Formula, Space group, System, Functional, Remark, Result
C11H14AuCl4NOS, P-1, -, r2SCAN+rVV10, -, mean Bader basin volume V_Bader of Cl 30.4 Å³
SrAgIn2Ge, I4mm, -, r2SCAN, -, ρ0λ along c 93.02 10⁻¹⁶ Ω m²
titanium nickel antimonide TiNiSb, F-43m, -, r2SCAN, -, intraband plasma frequency 2.30 eV; r.m.s. Fermi speed 2.19 ×10⁵ m/s; product of resistivity and mean free path 21.8 ×10⁻¹⁶ Ω m²
Ir(111) on a wolframite-type MgWO4(010) substrate, -, -, r2SCAN+rVV10, this method failed a lab check: a work of adhesion's change between two substrates, interfacial work of separation 0.870 J m-2; metal–substrate work of adhesion Wa (not exceeding 2σ_metal) 0.871 J m-2; equilibrium wetting angle θeq 134 deg
barium zinc oxide BaZnO2, Cmcm, at 5 GPa, HSE06, -, "calculated direct gap Eg,dir 4.045 eV"
rubidium barium uranium sulfide RbBa2US5, Immm, -, r2SCAN+rVV10, -, formation energy relative to the convex hull 9 meV/atom; cohesive energy 4.97 eV per atom; mass density 4.38 g cm⁻³; DFT+SOC formation energy -2.013 eV per atom
Nb2Co2AlSb, I-42d, -, r2SCAN, -, number of electrons in occupied 4d states per Nb atom 4.3; Nb 4d-band center vs. VBM (occupied states) -2.17 eV; number of electrons in occupied 3d states per Co atom 7.9; Co 3d-band center vs. VBM (occupied states) -1.74 eV; number of electrons in occupied 3p states per Al atom 2.4; Al 3p-band center vs. VBM (occupied states) -2.10 eV
Sc-Zr-Al compound ScZr3Al8, R3m, -, r2SCAN, -, calculated E_gap 0.0 eV